Task: estimate the DD-r²SCANH with spin-orbit coupling result for SrLa₅Ga₅HfO₁₈ in P3, trigonal.
Answer: calculated bandgap 6.69 eV

Q: What does DFT (r2SCAN) give for YFeSn₃ intermetallic in Cmmm, orthorhombic?
A: The DOS at the Fermi level (SOC included) is 0.45 per eV per atom.

Q: What does DFT (r2SCAN) give for the praseodymium silver arsenide PrAgAs₂ in Pnma, orthorhombic?
A: The density of states at the Fermi level is 0.12 per eV per atom.

Task: estimate the DFT (r2SCAN) result for Au₂Al₂SeS₃ in C2, monoclinic.
Answer: r2SCAN band gap before spin-orbit correction 2.24 eV

Q: What does DFT (r2SCAN) give for Zn₂Sc₃In₅Sn₂O₁₈ in P-1, triclinic?
A: The atomic volume is 12.5 Å3/atom.

Task: estimate the DFT (r2SCAN) result for the rubidium strontium neptunium oxide Rb₂SrNpO₄ in P2/m, monoclinic.
Answer: formation energy relative to the convex hull 4 meV/atom, cohesion energy 5.04 eV per atom, mass per unit volume 6.22 g/cm³ and formation energy per atom including spin-orbit coupling -2.652 eV per atom

Task: estimate the DFT (r2SCAN) result for tetragonal LiLuF₄ (at 600 K).
Answer: third-order force as a percentage of the second-order force for classical thermal displacements 27, Γ_4ph as a percentage of Γ_total for heat-carrying phonons 12 and coherence contribution to lattice thermal conductivity in percent 22

Q: What does DFT (r2SCAN) give for K4Rh3IrS8 in R-3m?
A: The n(S 3p) per atom summed over filled states is 4.7 and the sulfur 3p band centre (filled states only, valence band top at zero) is -3.40 eV.

Q: What does DFT (r2SCAN) give for La₄RhSn intermetallic in P2₁/m, monoclinic?
A: The ρ × λ (worst axis) is 61.2 ×10⁻¹⁶ Ω m².

Q: What does DFT (r2SCAN) give for W5N6 in P63/mcm?
A: The shear modulus G is 242 GPa, the elastic modulus is 591 GPa, the Poisson's ratio (μ) is 0.22, the mass per unit volume is 14.4 g/cm³, the bulk modulus −V(∂P/∂V) is 352 GPa and the universal anisotropy is 0.06.

Q: What does r²SCAN+U and HSE06 give for Sr₂Mn(BO₃)₂ in C2/m, monoclinic?
A: The ε_inf is 3.10, the ionic contribution to the dielectric constant is 8.06, the real part of the refractive index is 1.76, the birefringence is 0.080, the reflectivity below the band gap is 0.076 and the electronic polarizability is 12.8 Å³ per formula unit.

Q: What does r²SCAN+rVV10 give for a cubic copper(I) bromide (110)/cubic gallium phosphide (110) stack (remark: not checked against measurements)?
A: The VBO (CuBr relative to GaP) is 0.56 eV and the CBO (CuBr relative to GaP) is -0.35 eV.